When Pd5PtCu4 (P2/m) is calculated with PET-OMat-S (machine-learned potential), the Voigt–Reuss–Hill shear modulus is 55.90 GPa, the isotropic Young's modulus in the Voigt–Reuss–Hill (VRH) scheme is 150.5 GPa, the highest Γ-point phonon frequency of the simulation cell is 245.0 cm⁻¹, the mixing energy relative to Pt3Cu2 and Pd3Cu2 in the R-3m structure is -5.182 meV/atom, the ν_VRH is 0.346 and the longitudinal wave velocity of the polycrystalline aggregate is 4.530 km/s. We ran MACE-MPA-0 (machine-learned potential) on La2RuAlO6 (R-3) and found that its Voigt–Reuss–Hill shear modulus is 53.66 GPa, its isotropic Young's modulus in the Voigt–Reuss–Hill (VRH) scheme is 146.0 GPa, its elastic stiffness coefficient c11 is 254.4 GPa, its elastic stiffness coefficient c12 is 152.2 GPa, its elastic stiffness coefficient c13 is 132.5 GPa and its elastic stiffness coefficient c33 is 234.0 GPa. We ran PET-MAD-S 1.6 (machine-learned potential) on barium yttrium oxide (BaY2O4) (Cmcm, no. 63) and found that its Voigt–Reuss–Hill shear modulus is 58.99 GPa, its isotropic Young's modulus in the Voigt–Reuss–Hill (VRH) scheme is 151.1 GPa, its ν_VRH is 0.281, its longitudinal wave velocity of the polycrystalline aggregate is 5.841 km/s, its transverse sound velocity v_t of the polycrystalline aggregate is 3.226 km/s and its Debye temperature from elastic wave velocities is 425.9 K. Experimentally, BaY2O4 (orthorhombic, Pnma) has a Young's modulus of 108 GPa. We ran DFT-PBEsol on SrZn2Cl4F2 (C2/m, no. 12) and found that its Voigt–Reuss–Hill shear modulus is 12.15 GPa, its isotropic Young's modulus in the Voigt–Reuss–Hill (VRH) scheme is 33.01 GPa, its highest Γ-point phonon frequency of the simulation cell is 378.4 cm⁻¹, its ν_VRH is 0.358, its longitudinal wave velocity of the polycrystalline aggregate is 3.983 km/s and its transverse sound velocity v_t of the polycrystalline aggregate is 1.873 km/s. We ran DFT-r2SCAN on PbCdSn2Se4 (P2/m, no. 10) and found that its Voigt–Reuss–Hill shear modulus is 25.97 GPa, its isotropic Young's modulus in the Voigt–Reuss–Hill (VRH) scheme is 67.42 GPa, its ν_VRH is 0.298, its longitudinal wave velocity of the polycrystalline aggregate is 3.654 km/s, its transverse sound velocity v_t of the polycrystalline aggregate is 1.960 km/s and its Debye temperature from elastic wave velocities is 217.8 K. We ran EAM (force field) on Mo5W4Al (P4/mmm, no. 123) and found that its Voigt–Reuss–Hill shear modulus is 113.2 GPa, its isotropic Young's modulus in the Voigt–Reuss–Hill (VRH) scheme is 293.5 GPa, its elastic stiffness coefficient c11 is 415.0 GPa, its elastic stiffness coefficient c12 is 164.9 GPa, its elastic stiffness coefficient c13 is 160.1 GPa and its elastic stiffness coefficient c33 is 368.0 GPa. We ran DFT-HSE06 on manganese carbodiimide (MnCN2) (P63/mmc, no. 194) (remark: not the ground state) and found that its Voigt–Reuss–Hill shear modulus is 31.21 GPa, its isotropic Young's modulus in the Voigt–Reuss–Hill (VRH) scheme is 84.98 GPa, its elastic stiffness coefficient c11 is 133.6 GPa, its elastic stiffness coefficient c12 is 55.33 GPa, its elastic stiffness coefficient c13 is 73.86 GPa and its elastic stiffness coefficient c33 is 329.4 GPa. We ran optPBE-vdW on SrSbPO6 (P312, no. 149) and found that its Voigt–Reuss–Hill shear modulus is 57.32 GPa, its isotropic Young's modulus in the Voigt–Reuss–Hill (VRH) scheme is 147.2 GPa, its elastic stiffness coefficient c11 is 264.6 GPa, its elastic stiffness coefficient c12 is 115.4 GPa and its elastic stiffness coefficient c13 is 53.77 GPa. We ran SevenNet-l3i5 (machine-learned potential) on HfZr4C4N (I4/mmm, no. 139) and found that its Voigt–Reuss–Hill shear modulus is 144.9 GPa, its isotropic Young's modulus in the Voigt–Reuss–Hill (VRH) scheme is 359.9 GPa, its elastic stiffness coefficient c11 is 413.0 GPa, its elastic stiffness coefficient c12 is 157.4 GPa, its elastic stiffness coefficient c13 is 119.5 GPa and its elastic stiffness coefficient c33 is 469.9 GPa. We ran SevenNet-l3i5 (machine-learned potential) on Lu2Zr2Se7 (Fd-3m, no. 227) and found that its Voigt–Reuss–Hill shear modulus is 19.67 GPa, its isotropic Young's modulus in the Voigt–Reuss–Hill (VRH) scheme is 54.06 GPa, its elastic stiffness coefficient c11 is 110.0 GPa, its elastic stiffness coefficient c12 is 52.40 GPa, its elastic stiffness coefficient c44 is 15.17 GPa and its ν_VRH is 0.374. When Zn5S3Te2 (I-4m2, no. 119) is calculated with Stillinger-Weber (force field), the Voigt–Reuss–Hill shear modulus is 26.62 GPa, the isotropic Young's modulus in the Voigt–Reuss–Hill (VRH) scheme is 72.35 GPa, the elastic stiffness coefficient c11 is 164.8 GPa, the elastic stiffness coefficient c12 is 59.98 GPa, the elastic stiffness coefficient c13 is 64.27 GPa and the elastic stiffness coefficient c33 is 92.90 GPa. We ran PET-OMat-S (machine-learned potential) on Au2Zn (Cmc21, no. 36) and found that its Voigt–Reuss–Hill shear modulus is 19.34 GPa, its isotropic Young's modulus in the Voigt–Reuss–Hill (VRH) scheme is 54.71 GPa, its ν_VRH is 0.414, its longitudinal wave velocity of the polycrystalline aggregate is 3.005 km/s, its transverse sound velocity v_t of the polycrystalline aggregate is 1.148 km/s and its Debye temperature from elastic wave velocities is 149.8 K.